crystal & space group & system & functional & mean tensile surface stress (τ$_{11}$ + τ$_{22}$)/2 [N/m] \\
\hline
C14 YOs$_{2}$ & - & (10$\bar{1}$1) slab, a half layer of Os termination above YOs & r2SCAN & 2.9 \\
La$_{5}$Ru$_{2}$Sn & I4/mcm & (110) slab, a half layer of La$_{4}$Ru$_{2}$ termination above Ru & r2SCAN & 0.3 \\
La$_{2}$Ni$_{3}$Ru & R$\bar{3}$m & (01$\bar{1}$2) slab, a half layer of Ni termination above La & r2SCAN & 2.8 \\
Ce4Tm11S22 & C2/m & (001) surface, ending in S over S & r2SCAN & 1.3 \\
SrB6 & Pm-3m & (100) surface, ending in half a plane of Sr over B & r2SCAN & -0.6 \\
Ta$_{3}$W & Cmcm & (110) slab, TaW termination above 2 Ta & r2SCAN & 2.5 \\
CaBe$_{13}$ & Fm$\bar{3}$c & (111) slab, a half layer of Ca termination above 3 Be & r2SCAN & 0.6 \\
gadolinium ditelluride (GdTe$_{2}$) & P4/nmm & (100) slab, GdTe$_{2}$ termination above GdTe$_{2}$ & r2SCAN+rVV10 & 0.8 \\
Mg$_{5}$CrRh$_{6}$ & Immm & (101) slab, a half layer of Rh termination above 2 Mg, 2 Rh and MgCr & r2SCAN & 1.3 \\
jeppeite (potassium hexatitanate) & - & (20$\bar{1}$) slab, K (out of KO) termination above O, O (out of KO) and Ti & r2SCAN & 0.5 \\
Li$_{2}$PtIn & F$\bar{4}$3m & (100) slab, a half layer of LiIn termination above LiPt & r2SCAN & 0.9 \\